Computed values

ZrPtGe (space group F-43m), -4.5% biaxial strain in the (001) plane, other dimensions held by DD-r²SCANH → computed smallest direct gap 2.454 eV
Rb2Cr2UO10 (space group P-1, triclinic) by r2SCAN meta-GGA → hole mass (at 17° from c) 43 m_e
Nb3Zn3C (space group Fd-3m) by r2SCAN meta-GGA → volume 14.4 Å³ per atom
ScSbTe3 (space group R3m) by diffusion Monte Carlo on cohesion (with LDA's fixed nodes) → cohesive energy by diffusion Monte Carlo 3.516 eV per atom
Ba2ZnTeO6 (space group Fm-3m, cubic) by SG4 → birefringence (extraordinary less ordinary index) 0.000
Sn3PbSi2 (space group Imm2, orthorhombic), +2.4% biaxial strain in the (100) plane by r2SCAN meta-GGA → density of states within about 0.2 eV of the Fermi level 0.103 states/eV per atom, energy relative to the unstrained cell 10.64 meV/atom, mean in-plane stress, positive in tension 2.184 GPa
V2IrC (space group R3m, rhombohedral) by DFT (PBEsol) (remark: without LO-TO splitting) → highest zone-center phonon frequency 756 cm⁻¹
MgCu2GeTe4 (space group I-42m, tetragonal) by vdW-DF-cx → lowest optical phonon at the zone centre (negative if imaginary) 48.07 cm⁻¹
WC-type MoP (10-11)/α-Pt2Si (112) stack by r²SCAN+rVV10 → work of separation 3.29 J/m², shortest distance across 2.39 Å, contact potential -1.02 eV
Ca2LaCu6 (space group P6/mmm, hexagonal) by r2SCAN meta-GGA (remark: metallic, and in good metals electrons carry most of the heat) → bulk over shear modulus 2.99, longitudinal sound speed 4.04 km/s, transverse sound speed 1.94 km/s, mean sound speed 2.18 km/s, Debye temperature 240 K, minimum lattice thermal conductivity 0.60 W/(m K)
Nb4AuB2S (space group P-6m2, hexagonal) by r2SCAN meta-GGA → nearest neighbours (Nb–B) 2.23 Å, nearest neighbours (Nb–S) 2.56 Å, nearest neighbours (Nb–Au) 2.90 Å
Ag6ScF12 (space group R-3, rhombohedral) by HSE06 hybrid DFT → computed band gap 0.22 eV
Ir2PtCuAl2 (space group C2) by HSE06 hybrid DFT → lowest optical phonon at the zone centre (negative if imaginary) 79.01 cm⁻¹
LaAg3Zn5 (space group P4/mmm, tetragonal), no spin by r2SCAN meta-GGA → formation energy -0.15 eV per atom
ZnNiSi2O6 (space group C2/c, monoclinic) by HSE06 hybrid DFT → computed least direct gap 5.29 eV
hcp cobalt metal, +1% uniaxial strain along [1-100] by mBEEF (remark: doubtful) → mean Fermi velocity 3.652 10⁵ m/s
MgZr5Ru6 (space group Immm, orthorhombic) by r2SCAN meta-GGA → density 8.90 g/cm³, energy above competing phases -24 meV/atom, cohesive energy 6.31 eV/atom, states at Fermi level 0.33 per eV per atom
C15H18ClNO4S (space group P21) by r²SCAN+rVV10 → mean electron effective mass 9.60 electron masses
RbLiSi2O5 (space group P2_1, monoclinic) by r²SCAN with spin–orbit coupling → valence spin splitting 1 meV, conduction spin splitting 0.00 meV
amorphous Y0.64Lu0.36Ox by r²SCAN+rVV10 (remark: a learned potential made the glass) → density 6.562 g/cm³, Young's modulus 118.934 GPa, mean coordination of the cations 5.996, mean bond length 2.259 Å, formation energy -3.791 eV/atom
ScFe2Si2 (space group Pbcm) by r2SCAN meta-GGA → mean phonon frequency 273 cm-1, Debye temperature of the mean phonon frequency 524 K, widest phonon gap 8 cm-1, zero point energy 50.8 meV/atom, isochoric specific heat at 298 K 0.503 J/(g K)
YScAl2N4 (space group C2/m, monoclinic) by DFT (PBEsol) → bulk modulus 201 GPa
ordered Hf1.5Zr0.5Rh (space group P4/mmm, tetragonal) by r2SCAN meta-GGA → mean Bader basin volume (Hf) 16.8 Å³, mean Bader basin volume (Zr) 19.5 Å³, mean Bader basin volume (Rh) 21.7 Å³
LiGaGeO4 (space group R-3, rhombohedral) by r2SCAN meta-GGA → rms displacement along one axis at 298 K (Li) 0.107 Å, rms displacement along one axis at 298 K (Ga) 0.080 Å, rms displacement along one axis at 298 K (Ge) 0.075 Å, rms displacement along one axis at 298 K (O) 0.098 Å